Computed values

Q: What does r²SCAN+rVV10 give for C12H30N2O14 (space group P-1)?
A: The elastic stiffness constant C$_{24}$ is -0.1 GPa, the elastic stiffness constant C$_{25}$ is -0.4 GPa, the elastic stiffness constant C$_{26}$ is 0.4 GPa, the elastic stiffness constant C$_{34}$ is 2.0 GPa, the elastic stiffness constant C$_{35}$ is -1.7 GPa and the elastic stiffness constant C$_{36}$ is -0.4 GPa.

Q: What does r²SCAN+rVV10 give for monoclinic C$_{10}$H$_{11}$BrClNO$_3$ (space group P2$_1$)?
A: The elastic stiffness constant C$_{46}$ is -1.3 GPa.

Q: What does r²SCAN give for orthorhombic thallium calcium oxide (Tl$_2$Ca$_3$O$_6$) (space group Pbam)?
A: The elastic stiffness constant C$_{44}$ is 29.6 GPa, the elastic stiffness constant C$_{55}$ is 52.1 GPa and the elastic stiffness constant C$_{66}$ is 51.8 GPa.

Task: estimate the r²SCAN+rVV10 result for triclinic C$_{16}$H$_{10}$BrNO$_2$ (space group P$\bar{1}$).
Answer: elastic stiffness constant C$_{11}$ 16.4 GPa, elastic stiffness constant C$_{12}$ 10.4 GPa, elastic stiffness constant C$_{13}$ 4.4 GPa, elastic stiffness constant C$_{22}$ 34.7 GPa, elastic stiffness constant C$_{23}$ 4.2 GPa and elastic stiffness constant C$_{33}$ 19.2 GPa

Q: What does r²SCAN give for Y10NiCd3 (space group P63/mmc)?
A: The elastic stiffness constant C$_{11}$ is 88.0 GPa, the elastic stiffness constant C$_{12}$ is 30.0 GPa, the elastic stiffness constant C$_{13}$ is 34.8 GPa, the elastic stiffness constant C$_{33}$ is 102 GPa and the elastic stiffness constant C$_{44}$ is 26.5 GPa.

Q: What does r²SCAN give for Gd2SiO5 (space group P21/c)?
A: The elastic stiffness constant C$_{46}$ is 5.9 GPa.

Q: What does r²SCAN+rVV10 give for PdTaF6 (space group C2/m)?
A: The elastic stiffness constant C$_{46}$ is -13.0 GPa.

Task: estimate the r²SCAN+U result for Ca3Mg2Fe(CO3)6 (space group P-1).
Answer: elastic stiffness constant C$_{44}$ 33.4 GPa, elastic stiffness constant C$_{55}$ 52.0 GPa, elastic stiffness constant C$_{66}$ 53.1 GPa, elastic stiffness constant C$_{14}$ 22.6 GPa, elastic stiffness constant C$_{15}$ 2.3 GPa and elastic stiffness constant C$_{16}$ -14.1 GPa

Task: estimate the r²SCAN+rVV10 result for monoclinic iron niobium telluride (Fe$_2$NbTe$_3$) (space group P2$_1$/m).
Answer: elastic stiffness constant C$_{44}$ 34.4 GPa, elastic stiffness constant C$_{55}$ 21.6 GPa, elastic stiffness constant C$_{66}$ 16.0 GPa, elastic stiffness constant C$_{15}$ 4.2 GPa, elastic stiffness constant C$_{25}$ 4.5 GPa and elastic stiffness constant C$_{35}$ 22.4 GPa

Q: What does r²SCAN+rVV10 give for orthorhombic intermetallic K$_2$AuBi (space group Cmcm)?
A: The elastic stiffness constant C$_{44}$ is 16.2 GPa, the elastic stiffness constant C$_{55}$ is 6.8 GPa and the elastic stiffness constant C$_{66}$ is 3.6 GPa.

Q: What does r²SCAN give for cubic intermetallic SrIr$_2$ (space group Fd$\bar{3}$m)?
A: The elastic stiffness constant C$_{11}$ is 232 GPa, the elastic stiffness constant C$_{12}$ is 124 GPa and the elastic stiffness constant C$_{44}$ is 65.4 GPa.

Q: What does r²SCAN give for orthorhombic CaAgPO$_4$ (space group Cmcm)?
A: The elastic stiffness constant C$_{11}$ is 161 GPa, the elastic stiffness constant C$_{12}$ is 54.8 GPa, the elastic stiffness constant C$_{13}$ is 70.3 GPa, the elastic stiffness constant C$_{22}$ is 195 GPa, the elastic stiffness constant C$_{23}$ is 84.7 GPa and the elastic stiffness constant C$_{33}$ is 159 GPa.

Task: estimate the r²SCAN result for Hf3Pd4Bi4 (space group I-42m).
Answer: elastic stiffness constant C$_{11}$ 143 GPa, elastic stiffness constant C$_{12}$ 84.2 GPa, elastic stiffness constant C$_{13}$ 82.5 GPa, elastic stiffness constant C$_{33}$ 143 GPa, elastic stiffness constant C$_{44}$ 43.2 GPa and elastic stiffness constant C$_{66}$ 50.5 GPa

Q: What does r²SCAN give for Sr4Ga3Ge (space group Pmm2)?
A: The elastic stiffness constant C$_{44}$ is 22.9 GPa, the elastic stiffness constant C$_{55}$ is 23.9 GPa and the elastic stiffness constant C$_{66}$ is 31.8 GPa.

Q: What does r²SCAN give for tetragonal intermetallic LaNiCuSn$_2$ (space group P4/nmm)?
A: The elastic stiffness constant C$_{11}$ is 158 GPa, the elastic stiffness constant C$_{12}$ is 46.9 GPa, the elastic stiffness constant C$_{13}$ is 75.6 GPa, the elastic stiffness constant C$_{33}$ is 133 GPa and the elastic stiffness constant C$_{66}$ is 42.0 GPa.

Task: estimate the r²SCAN result for trigonal intermetallic Y$_2$Pt$_4$InAl (space group P$\bar{3}$m1).
Answer: elastic stiffness constant C$_{11}$ 202 GPa, elastic stiffness constant C$_{12}$ 133 GPa, elastic stiffness constant C$_{13}$ 99.5 GPa, elastic stiffness constant C$_{33}$ 177 GPa, elastic stiffness constant C$_{44}$ 53.5 GPa and elastic stiffness constant C$_{14}$ 7.9 GPa

Task: estimate the r²SCAN result for monoclinic intermetallic Sc$_3$Au$_2$Al$_4$ (space group C2/m).
Answer: elastic stiffness constant C$_{46}$ -2.4 GPa

Q: What does r²SCAN give for orthorhombic samarium aluminum germanide (Sm$_2$Al$_3$Ge$_4$) (space group Cmce)?
A: The elastic stiffness constant C$_{11}$ is 106 GPa, the elastic stiffness constant C$_{12}$ is 53.2 GPa, the elastic stiffness constant C$_{13}$ is 61.6 GPa, the elastic stiffness constant C$_{22}$ is 156 GPa, the elastic stiffness constant C$_{23}$ is 56.6 GPa and the elastic stiffness constant C$_{33}$ is 130 GPa.

Q: What does r²SCAN give for orthorhombic bismuth copper oxide (BiCuO$_3$) (space group Pnma)?
A: The elastic stiffness constant C$_{11}$ is 66.7 GPa, the elastic stiffness constant C$_{12}$ is 33.0 GPa, the elastic stiffness constant C$_{13}$ is 31.8 GPa, the elastic stiffness constant C$_{22}$ is 103 GPa, the elastic stiffness constant C$_{23}$ is 30.8 GPa and the elastic stiffness constant C$_{33}$ is 53.0 GPa.

Task: estimate the r²SCAN result for monoclinic SrZrGeO$_5$ (space group C2/c).
Answer: elastic stiffness constant C$_{44}$ 34.4 GPa, elastic stiffness constant C$_{55}$ 77.9 GPa, elastic stiffness constant C$_{66}$ 43.5 GPa, elastic stiffness constant C$_{15}$ 45.6 GPa, elastic stiffness constant C$_{25}$ 6.5 GPa and elastic stiffness constant C$_{35}$ -16.8 GPa

Task: estimate the r²SCAN+rVV10 result for orthorhombic SrLaAgSeS$_2$ (space group Cmcm) (remark: elastically unstable).
Answer: elastic stiffness constant C$_{11}$ 113 GPa, elastic stiffness constant C$_{12}$ 34.9 GPa, elastic stiffness constant C$_{13}$ 22.0 GPa, elastic stiffness constant C$_{22}$ 66.5 GPa, elastic stiffness constant C$_{23}$ 26.0 GPa and elastic stiffness constant C$_{33}$ 78.4 GPa

Task: estimate the r²SCAN+U result for Ca3Mn2Si3O12 (space group I41/a).
Answer: elastic stiffness constant C$_{16}$ -2.2 GPa

Task: estimate the r²SCAN result for orthorhombic intermetallic TcAl$_6$ (space group Cmcm).
Answer: elastic stiffness constant C$_{11}$ 261 GPa, elastic stiffness constant C$_{12}$ 50.3 GPa, elastic stiffness constant C$_{13}$ 62.2 GPa, elastic stiffness constant C$_{22}$ 225 GPa, elastic stiffness constant C$_{23}$ 76.1 GPa and elastic stiffness constant C$_{33}$ 193 GPa

Q: What does r²SCAN+rVV10 give for monoclinic Sr$_2$GeTe$_2$S$_2$ (space group P2$_1$/m)?
A: The elastic stiffness constant C$_{11}$ is 57.5 GPa, the elastic stiffness constant C$_{12}$ is 23.9 GPa, the elastic stiffness constant C$_{13}$ is 22.9 GPa, the elastic stiffness constant C$_{22}$ is 66.4 GPa, the elastic stiffness constant C$_{23}$ is 19.4 GPa and the elastic stiffness constant C$_{33}$ is 67.5 GPa.

Q: What does r²SCAN give for orthorhombic niobium chromium silicide (Nb$_2$CrSi$_6$) (space group C222)?
A: The elastic stiffness constant C$_{44}$ is 142 GPa, the elastic stiffness constant C$_{55}$ is 143 GPa and the elastic stiffness constant C$_{66}$ is 159 GPa.

Q: What does r²SCAN give for monoclinic niobium cobalt silicide (Nb$_2$CoSi$_2$) (space group C2/m)?
A: The elastic stiffness constant C$_{11}$ is 356 GPa, the elastic stiffness constant C$_{12}$ is 165 GPa, the elastic stiffness constant C$_{13}$ is 114 GPa, the elastic stiffness constant C$_{22}$ is 314 GPa, the elastic stiffness constant C$_{23}$ is 136 GPa and the elastic stiffness constant C$_{33}$ is 394 GPa.

Task: estimate the r²SCAN result for Fe2Pd3 (space group Cmcm).
Answer: elastic stiffness constant C$_{44}$ 13.7 GPa, elastic stiffness constant C$_{55}$ 67.3 GPa and elastic stiffness constant C$_{66}$ 66.6 GPa

Task: estimate the r²SCAN result for monoclinic Ca$_2$Ag$_3$AsO$_6$ (space group C2/m).
Answer: elastic stiffness constant C$_{11}$ 166 GPa, elastic stiffness constant C$_{12}$ 62.1 GPa, elastic stiffness constant C$_{13}$ 62.8 GPa, elastic stiffness constant C$_{22}$ 152 GPa, elastic stiffness constant C$_{23}$ 49.5 GPa and elastic stiffness constant C$_{33}$ 335 GPa

Task: estimate the r²SCAN+U result for columbite NiNb$_2$O$_6$.
Answer: elastic stiffness constant C$_{44}$ 80.5 GPa, elastic stiffness constant C$_{55}$ 96.1 GPa and elastic stiffness constant C$_{66}$ 74.1 GPa

Task: estimate the r²SCAN result for orthorhombic intermetallic NiRuGaAl (space group Pmmm).
Answer: elastic stiffness constant C$_{11}$ 317 GPa, elastic stiffness constant C$_{12}$ 147 GPa, elastic stiffness constant C$_{13}$ 155 GPa, elastic stiffness constant C$_{22}$ 343 GPa, elastic stiffness constant C$_{23}$ 103 GPa and elastic stiffness constant C$_{33}$ 364 GPa

Q: What does r²SCAN give for Ca2AsPO7 (space group Cm)?
A: The elastic stiffness constant C$_{44}$ is 57.5 GPa, the elastic stiffness constant C$_{55}$ is 55.7 GPa, the elastic stiffness constant C$_{66}$ is 35.4 GPa, the elastic stiffness constant C$_{15}$ is -7.2 GPa, the elastic stiffness constant C$_{25}$ is 29.3 GPa and the elastic stiffness constant C$_{35}$ is 11.1 GPa.

Q: What does r²SCAN+rVV10 give for C16H14CoN4O2S2 (space group P-1)?
A: The elastic stiffness constant C$_{45}$ is 0.1 GPa, the elastic stiffness constant C$_{46}$ is -3.9 GPa and the elastic stiffness constant C$_{56}$ is 0.3 GPa.